Crystal & Space group & Functional & Result \\
\hline
intermetallic YAg₃Zn₈ & P3m1 & r2SCAN & unit-cell volume 193.1 Å³; number of formula units Z 1 \\
GeSSe & P3m1 & PBE+D3(BJ) & unit-cell volume (3 atoms) 62.01 Å³; volume per atom 20.67 Å³ \\
intermetallic LaCuAu₂ & Cmcm & PET-MAD-S 1.6 (machine-learned potential) & unit-cell volume (Z = 4) 341.8 Å³; volume per atom 21.36 Å³ \\
Sc₂PN & R3̄m & SCAN & unit-cell volume (hexagonal axes) 176.5 Å³; number of formula units Z 3; volume per atom 14.71 Å³ \\
Co₄NiSi₁₀ (cobalt nickel silicide) & C2/m & MACE-MPA-0 (machine-learned potential) & unit-cell volume 390.9 Å³; number of formula units Z 2 \\
Lu & P63/mmc & PBE & unit-cell volume 58.20 Å³; number of atoms in the cell 2 \\
zinc-blende BeSe & - & PBEsol & unit-cell volume 134.5 Å³; number of formula units Z 4; volume per atom 16.81 Å³ \\
SrCa₃Si₂ (strontium calcium silicide) & I4̄2d & r2SCAN & unit-cell volume (24 atoms) 772.3 Å³ \\
ZrTe₅ (zirconium telluride) & Cmcm & r2SCAN+rVV10 & unit-cell volume 813.6 Å³; number of formula units Z 4 \\
HfZr₃C₄ (hafnium zirconium carbide) & Pm3̄m & r2SCAN & unit-cell volume (8 atoms) 103.4 Å³; volume per atom 12.93 Å³ \\
Sc₄SbS₃ & I4/mmm & MACE-MPA-0 (machine-learned potential) & unit-cell volume (16 atoms) 316.9 Å³; volume per atom 19.81 Å³ \\
Cs₄Na₄Po₃Te & I4mm & PET-MAD-S 1.6 (machine-learned potential) & unit-cell volume (24 atoms) 1005 Å³; volume per atom 41.89 Å³ \\
intermetallic Au₃Cu₃Sn₅Bi & P3m1 & PBEsol & unit-cell volume (Z = 1) 250.0 Å³; volume per atom 20.84 Å³ \\
LaCoGe & I41md & r2SCAN & unit-cell volume 262.2 Å³; number of formula units Z 4 \\
YSc3BiTe3 & Amm2 & r2SCAN & unit-cell volume 431.5 Å³; number of atoms in the cell 16; volume per atom 26.97 Å³ \\
NbWS4 & P2/m & GFN1-xTB (tight binding) & unit-cell volume 94.11 Å³; number of atoms in the cell 6; volume per atom 15.69 Å³ \\
LiSeAsS & Pm & vdW-DF2 & unit-cell volume (4 atoms) 94.61 Å³; volume per atom 23.65 Å³ \\
stannite Cu₂HgSnS₄ & - & AM05 & unit-cell volume 336.8 Å³; number of formula units Z 2; volume per atom 21.05 Å³ \\
PdSi₃P₄ & I4̄2m & r2SCAN+rVV10 & unit-cell volume 290.2 Å³; number of atoms in the cell 16 \\
Cs₂GeBr₆ & Fm3̄m & r2SCAN+rVV10 & unit-cell volume (Z = 4) 1201 Å³ \\
intermetallic Fe₁₃Zn₃ & Amm2 & r2SCAN & unit-cell volume 386.2 Å³; number of formula units Z 2 \\
NaVSiO₅ & C2/c & r2SCAN & unit-cell volume 339.2 Å³; number of atoms in the cell 32 \\
intermetallic TiPtCu₂ & P2₁/m & r2SCAN & unit-cell volume (Z = 2) 110.4 Å³ \\
defect chalcopyrite ZnGa2Se4 & I-4 & r2SCAN & unit-cell volume 338.8 Å³; number of atoms in the cell 14; volume per atom 24.20 Å³ \\